Computed values

With PET-OMAD-S (machine-learned potential), we obtain for Sn2O3 (P21/c) a unit-cell volume (20 atoms) of 277.5 Å³.

With DFT-r2SCAN, we obtain for La2Al (Pnma) a unit-cell volume of 369.2 Å³, a number of formula units Z of 4 and a volume per atom of 30.77 Å³.

Calculations on Bi2Hg3S2Cl8 (C2/m) with LAK yield a unit-cell volume (30 atoms) of 850.2 Å³.

With DFT-PBEsol, we obtain for MoFeB2 (Pnma) a unit-cell volume of 144.9 Å³ and a number of atoms in the cell of 16.

Calculations on La2NiSi3 (P-6m2) with PET-OMat-S (machine-learned potential) yield a unit-cell volume (6 atoms) of 126.1 Å³.

With r²SCAN+U, we obtain for RbK2CrF8 (P2/m) a unit-cell volume (Z = 1) of 195.8 Å³.

With PET-MAD-S 1.6 (machine-learned potential), we obtain for YAlGa2N4 (R-3m) a unit-cell volume (hexagonal axes, 24 atoms) of 248.6 Å³ and a volume per atom of 10.36 Å³.

With SevenNet-0 (machine-learned potential), we obtain for Ir2Al9 (P21/c) a unit-cell volume (Z = 2) of 360.7 Å³ and a volume per atom of 16.40 Å³.